Calculated properties

## MnWP2 in P63/mmc
r2SCAN results
C11: 254 GPa
C12: 52.3 GPa
C13: 111 GPa
C33: 325 GPa
C44: 172 GPa

## UAgTl2S4 in P2/m
r²SCAN+rVV10 results
U spin moment magnitude (with SOC): 1.09 Bohr magnetons
net spin magnetisation including spin-orbit coupling: 0.92 μB per formula unit

## Ag5Ca4Sr in P4/mmm, under biaxial strain of +0.5% in the (001) plane
PET-OMat-S (machine-learned potential) results
average volume per atom: 26.8 Å³ per atom

## PuCaO2Br in P21/m
r²SCAN+U results
ΔE_hull: 21 meV per atom
D_calc: 6.10 g/cm^3

## Au2Ag2Mg7 in Imm2
r2SCAN results
average volume per atom: 19.1 Å³ per atom

## FeMnTi4 in P4/mmm
r2SCAN results
electronic density of states at the Fermi level N(EF): 0.44 per eV per atom

## ZrTaCSn in P63mc
BLYP results
remark: doubtful: it includes the strain energy of another functional's geometry
energy per atom referenced to the P-3m1 atomic arrangement: 5.157 meV per atom

## HfCu2BeTe4 in I-4
PET-MAD-S 1.6 (machine-learned potential) results
incompressibility: 56 GPa

## cubic perovskite YbCsF3
HSE06 + spin-orbit coupling results
Seebeck coefficient at zero doping and 900 K with 1/τ(E) ∝ DOS(E): -559 uV/K

## Cd7MgTe8 in F-43m
r²SCAN shifted to the HSE06 gap + spin-orbit coupling results
direct optical absorption coefficient α at λ = 589 nm: 4.8 per μm
limiting efficiency of a 0.5-micrometre-thick solar cell based on the direct absorption spectrum: 28.8 %

## GaAl2Fe9 in C2/m, C2/m-type ordering
HSEsol results
calculated Eg: 0.00 eV

## C8H4F4N2O in P-1
r²SCAN+rVV10 results
ΔE_hull: 274 meV per atom
crystal binding energy relative to isolated atoms: 5.14 eV per atom
D_calc: 1.93 g/cm^3

## Ni3MgCa4H12 in Im-3m
r2SCAN results
ΔHf: -0.43 eV per atom

## Ta-terminated TaN (10−11) (tungsten carbide structure)–Re (0001) interface
r²SCAN+rVV10 results
interfacial cleavage energy: 4.60 J m⁻²
work of adhesion (lesser of the work of separation and twice the metal surface energy): 4.60 J m⁻²
contact angle: 64.2 °
interface spacing: 2.35 Å

## RuNb5Ta2 in Pbam
r2SCAN results
Ta 5d PDOS at EF (states/eV/Ta atom): 0.75
Nb 4d PDOS at EF (states/eV/Nb atom): 0.81
Ru 4d PDOS at EF (states/eV/Ru atom): 0.36

## GaIn5As5Sb in Cm, Te substituting for As (site 1 of 5), 1 out of 15
rev-vdW-DF2 results
calculated HOMO-LUMO energy gap ΔEHL: 0.000 eV

## Sn3Ni4La2Sb in P-4m2
r2SCAN results
calculated Eg: 0.00 eV

## Heusler Ru2TiSn in Fm-3m
HSE06 results
calculated smallest direct gap: 0.71 eV
calculated band gap with SOC: 0.65 eV
calculated minimum direct band gap with spin-orbit coupling: 0.70 eV

## Fe2Ni9Si in P4/mmm
MACE-MPA-0 (machine-learned potential) results
average volume per atom: 11.0 Å³ per atom

## Ba2SeS in R-3m, N on S's site, in the growth that favours it most
r²SCAN+rVV10 with HSE06 band edges results
ΔEf(q = +2) with the Fermi energy at the VBM: 0.00 eV
ΔEf(q = 0) with the Fermi energy at the VBM: 1.66 eV
ΔEf(q = -1) with the Fermi energy at the VBM: 3.48 eV

## spinel zinc indium sulfide
r2SCAN results
shear modulus G: 32.9 GPa
elastic modulus (E): 86.6 GPa
transverse contraction ratio: 0.32
D_calc: 4.67 g/cm^3
incompressibility K: 78.4 GPa
A^U: 0.91
experiment: density 4.74 g/cm³ (spinel, prepared at 40 kbar and 670 K, quenched)

## AlInP2 in I-42d, Si substituting for Al, growth conditions most conducive to defect formation
r²SCAN with HSE06 band edges results
remark: further charges may be stable
ΔHf (EF = E_VBM + Eg/2): 0.06 eV

## Zr4HfO(1 0 0) in C2/c
r2SCAN results
vacuum work function: 3.57 eV

## AgBO2 (silver metaborate) in Cc
r2SCAN results
C11: 14.7 GPa
C12: 17.2 GPa
C13: 23.8 GPa
C22: 55.6 GPa
C23: 24.4 GPa
C33: 151 GPa